| crystal | space group | method | result |
|---|---|---|---|
| Ti6BP2 | P-62m | DFT-r2SCAN | ρ × λ (worst axis) 77.1 ×10⁻¹⁶ Ω m² |
| La2Au2Si3 | Cmcm | DFT-r2SCAN | ρ × λ (worst axis) 75.4 ×10⁻¹⁶ Ω m² |
| RhMn2V | No. 123 | DFT-r2SCAN | ρ × λ (worst axis) 14.2 ×10⁻¹⁶ Ω m²; spin polarisation of the current 49 % |
| Ga4Zn3MgLa2 | No. 115 | DFT-r2SCAN | ρ × λ (worst axis) 24.3 ×10⁻¹⁶ Ω m² |